formula & space group & theory & result & experiment \\
\hline
Bi$_{2}$Ni & Pmma, #51 & r2SCAN+rVV10 & volume per atom 23.8 A^3/atom & - \\
B3PS6 & R3 & r2SCAN+rVV10 & enthalpy of formation -0.36 eV per atom & - \\
HfSiC$_{2}$ & P-4m2, #115 & vdW-DF-cx & enthalpy of formation -0.01 eV per atom & - \\
γ-BaP$_{2}$O$_{6}$ & - & r2SCAN+rVV10 & theoretical density 3.96 g/cm³; signed distance to the hull of all other phases (positive above) -27 meV per atom; cohesive energy (E$_{coh}$) 5.72 eV per atom & BaP2O6 (amorphous): density 3.66 g/cm³ (melt-quenched glass) \\